Crystal, Symmetry, Method, Result
LiSr2PtN2, "Pmmm, #47", r2SCAN, DOS at EF with SOC 0.15 per eV per atom
Yb5Si3O12S, "P6_3/m, #176", r2SCAN, DOS at EF with SOC 0.93 per eV per atom
ScZrTi2Bi2, "I4mm, #107", r2SCAN, DOS at EF with SOC 0.52 per eV per atom
CuIn3As2Te2, "P-4m2, #115", r2SCAN+rVV10, DOS at EF with SOC 0.00 per eV per atom
MoPt12In3, "P4/mmm, #123", r2SCAN, DOS at EF with SOC 0.50 per eV per atom
BaSr2Pt, "Cc, #9", r2SCAN, DOS at EF with SOC 0.71 per eV per atom
Ca8Ir2Zn, "Cm, #8", r2SCAN, DOS at EF with SOC 0.58 per eV per atom; cohesive energy per atom with spin-orbit coupling (SOC) 3.03 eV/atom
AgTeSe4, "P2/c, #13", r2SCAN+rVV10, DOS at EF with SOC 0.36 per eV per atom
TiNbAu, "P2_1/m, #11", r2SCAN, DOS at EF with SOC 0.80 per eV per atom
YbMn6Ge6, Amm2, r2SCAN, DOS at EF with SOC 0.71 per eV per atom
CsPtNpO6, "Imma, #74", r2SCAN, DOS at EF with SOC 0.60 per eV per atom
Y4Ir3Au, "P4/mmm, #123", r2SCAN, DOS at EF with SOC 0.33 per eV per atom
La6CoBi2, "Amm2, #38", r2SCAN+rVV10, DOS at EF with SOC 0.65 per eV per atom
ScIrAl5, "P4/mmm, #123", r2SCAN, DOS at EF with SOC 0.27 per eV per atom; cohesive energy per atom with spin-orbit coupling (SOC) 4.73 eV/atom
TiMnCoPt, "F-43m, #216", r2SCAN, DOS at EF with SOC 0.42 per eV per atom; cohesive energy per atom with spin-orbit coupling (SOC) 5.03 eV/atom
MgHfZn3, "Cmcm, #63", r2SCAN, DOS at EF with SOC 0.47 per eV per atom; cohesive energy per atom with spin-orbit coupling (SOC) 2.63 eV/atom